First-principles data

When CsCaCO3F (P-6m2, No. 187) (using the CsSrCO3F cell parameters) is calculated with PBE0, the theoretical smallest direct gap is 6.605 eV. When the (100) surface of In2Al3P2As3 (C2, No. 5) (13.6 Å slab) is calculated with r2SCAN+SOC, the theoretical smallest direct gap is 1.565 eV. When Na2SrPbBr6 (R3, No. 146) is calculated with DD-r2SCANH, the theoretical smallest direct gap is 6.195 eV. We ran HSE06 on Pd2TeSeS2 (P1, No. 1) (ε_biax = +0.5% in the (001) plane) and found that its theoretical smallest direct gap is 1.406 eV.